First-principles data

We ran DFT (PBEsol) on In4SbAs2P (No. 111) and found that its volume of the unit cell is 231.7 Å³ and its number of formula units Z is 1.

When Ca3PdSnO6 (No. 15) is calculated with r2SCAN+rVV10, the unit cell volume (44 atoms) is 579.0 Å³.

We ran MACE-MPA-0 (machine-learned potential) on NaLiI2O6 (No. 7) and found that its unit cell volume (20 atoms) is 371.3 Å³.

We ran PET-OMAD-S (machine-learned potential) on SrPbTi2O6 (No. 123) and found that its unit cell volume is 119.1 Å³, its number of atoms in the cell is 10 and its volume per atom is 11.91 Å³.

When Si4C3Ge (Pmm2) is calculated with GFN1-xTB (tight binding), the cell volume is 116.6 Å³ and the number of atoms in the cell is 8.

When tetragonal CsAuCl3 perovskite is calculated with PBE0, the unit cell volume (Z = 4) is 658.2 Å³ and the volume per atom is 32.91 Å³.

We ran BLYP on LaCoGe3 (No. 107) and found that its unit cell volume (Z = 2) is 202.4 Å³.

We ran DFT (PBEsol) on Mg2SrO3 (No. 164) and found that its volume of the conventional unit cell (6 atoms) is 70.07 Å³.

When wittichenite-type Cu3SbS3 is calculated with r2SCAN meta-GGA, the cell volume is 536.2 Å³ and the number of formula units Z is 4.

We ran DFT (PBE) on bcc elemental rubidium and found that its cell volume V (2 atoms) is 182.3 Å³ and its volume per atom is 91.16 Å³.

We ran HISS on CaLaPt4 (C2/m) and found that its conventional cell volume (Z = 2) is 267.5 Å³.

We ran r2SCAN+rVV10 on Sn5SbSe7 (No. 63) and found that its volume of the unit cell (52 atoms) is 1384 Å³.